According to DFT-r2SCAN, Cs2SCl4Br2 in I4/mmm has a directionally averaged hole effective mass (harmonic mean) of 1.994 m0.
According to r²SCAN+D3(BJ), In2Te5(I) in Cc (remark: doubtful) has a directionally averaged hole effective mass (harmonic mean) of 0.387 m0.
At the DFT-r2SCAN level, In2AlGa3N6 in P1 shows a directionally averaged hole effective mass (harmonic mean) of 0.405 m0.
At the AM05 level, lanthanum lutetium oxide in P3m1 (+1.5% uniaxial strain along [11-20], other dimensions held) shows a directionally averaged hole effective mass (harmonic mean) of 1.105 m0.